First-principles data

Within r2SCAN meta-GGA, Sc4SbAsSe2 [P2/m] is found to have an absolute value of the nuclear quadrupole coupling constant of arsenic of 4.51 MHz and a highest NQR transition frequency for As of 2.29 MHz.
Within r2SCAN meta-GGA, RuScLaSi2 [I-4m2] is found to have an absolute value of the nuclear quadrupole coupling constant of scandium of 7.25 MHz, a highest NQR transition frequency for Sc of 1.55 MHz, a principal EFG component Vzz at the Ru site of -1.92 ×10²¹ V/m², a (Vxx − Vyy)/Vzz at the Ru site of 0.00, an absolute value of the nuclear quadrupole coupling constant of ruthenium of 21.3 MHz and a highest NQR transition frequency for Ru of 6.40 MHz.
Within r2SCAN meta-GGA, In2Cu2PtNiZr2 [P-4m2] is found to have an absolute value of the nuclear quadrupole coupling constant of nickel of 0.925 MHz, a highest NQR transition frequency for Ni of 0.462 MHz, a principal EFG component Vzz at the In site of -1.34 ×10²¹ V/m², a (Vxx − Vyy)/Vzz at the In site of 0.89, an absolute value of the nuclear quadrupole coupling constant of indium of 25.1 MHz and a highest NQR transition frequency for In of 3.90 MHz.
Within r2SCAN meta-GGA, PtMn2Ge [P4/mmm] is found to have an absolute value of the nuclear quadrupole coupling constant of germanium of 30.5 MHz and a highest NQR transition frequency for Ge of 5.08 MHz.